According to DFT-r2SCAN, ordered Hf0.4Zr0.6 [No. 15] has a mean Bader basin volume (Hf) of 26.0 Å³ and a mean Bader basin volume (Zr) of 21.1 Å³. According to DFT-r2SCAN, Ga4O5 [No. 12] has a volume of 11.7 Å³ per atom. At the DFT-r2SCAN level, La2Rh3In [No. 166] shows an electrons per atom (filled shells, In 5s) of 1.0, a band centre from the Fermi level (filled shells, In 5s) of -6.64 eV, an electrons per atom (filled shells, In 5p) of 2.1 and a band centre from the Fermi level (filled shells, In 5p) of -2.75 eV. According to r²SCAN+rVV10, Zn4Sb3Te [No. 121] has a contrast of the reflectance between polarisations at 633 nm of 19 points. According to DFT-HSE06, NiIrSe6 [No. 2] has a calculated band gap of 0.89 eV. At the r²SCAN+rVV10 level, Na3BaSr2Sb3 [No. 38] (at 600 kelvin) shows a lattice thermal conductivity within one 100 nm grain (a) of 1.1 W/(m K), a lattice thermal conductivity within one 100 nm grain (b) of 0.86 W/(m K) and a lattice thermal conductivity within one 100 nm grain (c) of 0.85 W/(m K). According to r²SCAN+U, Ca3Cu3(PO4)4 [P21/c] has an energy of formation of -2.52 eV per atom. According to DFT-r2SCAN, ZnIrSbO6 [No. 102] (at 300 kelvin) has a cubic forces at classical thermal displacements percent of harmonic of 13, a four phonon percent of heat carrying phonons scattering of 5 and a tunnelling percent of conductivity of 2. At the DFT-PBEsol level, Sc4Au2TlCd [P4/mmm] (2 + 2 superlattice) shows a volume of 20.3 Å³ per atom. According to DFT-r2SCAN, K2RuO2Cl4 [No. 139] has a density of 2.764 g/cm³, a mean distance to the nearest neighbour of 2.370 Å, a lattice constant a of 7.069 Å, a lattice constant c of 8.490 Å and a mean distance from the K site to its 12 nearest neighbours of 3.373 Å. At the DFT-r2SCAN level, WMn2 [No. 194] shows a net moment of 0.00 μB per atom. At the DFT-r2SCAN level, Ta6Mo2Rh [No. 12] shows a states at the Fermi level of 0.37 per eV per atom.